Computed values

| compound | space group | theory | result |
|---|---|---|---|
| Bi2SnSr2 | Cmc2_1, orthorhombic | r2SCAN+SOC | cell volume V (20 atoms) 730.8 Å³ |
| AlAuLa | C2/m, monoclinic | MACE-MPA-0 (machine-learned potential) | unit cell volume 302.4 Å³; number of atoms in the cell 12 |
| ordered Ga0.5In0.5Sb | Ima2, orthorhombic | PET-OMAD-S (machine-learned potential) | conventional cell volume 1009 Å³; number of atoms in the cell 32 |
| Al3Ge4La4Pt | C2, monoclinic | HSE | unit cell volume 563.0 Å³; number of formula units Z 2; volume per atom 23.46 Å³ |
| AgCu8O24Sr15 | C2, monoclinic | r2SCAN+U | cell volume V 1382 Å³; number of atoms in the cell 96 |
| ReN | F-43m | r²SCAN | volume of the conventional unit cell (8 atoms) 96.32 Å³ |
| AgAlF6Na | C2, monoclinic | SOGGA | volume of the conventional unit cell 239.4 Å³; number of atoms in the cell 18; volume per atom 13.30 Å³ |
| LaRuSn | P4/nmm, tetragonal | r²SCAN | volume of the conventional unit cell 151.9 Å³; number of formula units Z 2; volume per atom 25.32 Å³ |
| NaScSe2 | P3m1 | GGA-PBEsol | unit cell volume 99.68 Å³; number of formula units Z 1; volume per atom 24.92 Å³ |
| Al2Cu2Ni | R3m, rhombohedral | GGA-PBEsol | cell volume (hexagonal axes) 188.2 Å³; number of atoms in the cell 15 |
| As2O3 | P-3m1, trigonal | PW91 | cell volume 60.88 Å³; number of formula units Z 1 |
| H4Mg3O | P3m1, trigonal | r2SCAN+rVV10 | volume of the conventional unit cell 84.24 Å³; number of atoms in the cell 8; volume per atom 10.53 Å³ |
| C4Hf3Ta | P4/mmm, tetragonal | HSE | unit-cell volume 96.54 Å³; number of atoms in the cell 8 |
| NNb | I4_1md, tetragonal | PET-OMat-S (machine-learned potential) | cell volume (Z = 4) 88.97 Å³ |
| BeHg6Te7 | R3 | PET-OMAD-S (machine-learned potential) | conventional cell volume (hexagonal axes, Z = 3) 1359 Å³ |
| AlLu3O | Pm-3m, cubic | OFR2 | volume of the unit cell (Z = 1) 94.14 Å³ |